First-principles data

At the r²SCAN level, wollastonite (calcium metasilicate) (space group P-1, #2) shows a Fröhlich coupling constant α<sub>h</sub> of 10 and a Frohlich parameter (electron) of 2.3.